First-principles data

BEEF-vdW run on O7 Ti4 (P-1) finished: formation energy = -2.98 eV/atom [experiment: formation enthalpy = -3389.6 kJ/mol (298 K)]
r2SCAN run on YPt2Zn3 (P6/mmm) finished: formation energy = -0.81 eV/atom
r2SCAN run on ScTi2Pt2In3 (Amm2) finished: formation energy = -0.73 eV/atom
r2SCANh run on Mo1 O48 Te15 (R-3) finished: formation energy = -0.98 eV/atom
r2SCAN run on Pt2Mo-type MoNi2 (Immm) finished: formation energy = -0.04 eV/atom
MS-B86bl run on Sn2Ge5Pb (R3m) (remark: doubtful: it includes the strain energy of another functional's geometry) finished: formation energy = 0.14 eV/atom
r2SCAN run on Mg2 O3 Zn1 (Imm2) finished: formation energy = -2.43 eV/atom
r2SCAN run on Ag4SbTe (P4/mmm) finished: formation energy = 0.03 eV/atom
r2SCAN run on Br2 Fe1 I2 Li1 (C2) finished: formation energy = -1.02 eV/atom
HSE06 run on SrZnCu2As2 (P-3m1) finished: formation energy = -0.52 eV/atom
SevenNet-0 (machine-learned potential) run on Li2 Pb1 S2 Se2 Sn1 (C2) finished: formation energy = -0.78 eV/atom
HSE06+D3 run on Au3InGa2Se6 (I-4) finished: formation energy = -0.35 eV/atom
r2SCAN run on Co2 Ir1 (C2/m) finished: formation energy = 0.05 eV/atom
HSE06 run on La2C2P4ClF (Pm) finished: formation energy = -0.84 eV/atom
r2SCAN run on MgCdHfO4 (Imma) finished: formation energy = -2.88 eV/atom
PBE0 run on NaCl-type BaTe finished: formation energy = -2.09 eV/atom [experiment: formation enthalpy = -269.6 kJ/mol]
r2SCAN run on Ca1 Mg2 N2 (P-3m1) finished: formation energy = -0.98 eV/atom
HSE06+D3(BJ) run on Y4Sb2S3 (P-3m1) finished: formation energy = -1.88 eV/atom
r2SCAN run on C2 Si1 Zr3 (P63/mmc) finished: formation energy = -0.92 eV/atom
r2SCAN+rVV10 run on TlPb2LaS4 (P2/m) finished: formation energy = -1.15 eV/atom
r2SCAN+rVV10 run on Bi1 Dy2 Rb3 Te6 (C2/m) finished: formation energy = -1.34 eV/atom
r2SCAN+U+rVV10 run on Cl6 Ti1 Tl1 V1 (C2/c) finished: formation energy = -1.63 eV/atom
SOGGA run on Hf2Ag5Au3 (Amm2) finished: formation energy = -0.13 eV/atom
r2SCAN run on Hg2 Te3 Zn1 (P-3m1) finished: formation energy = -0.10 eV/atom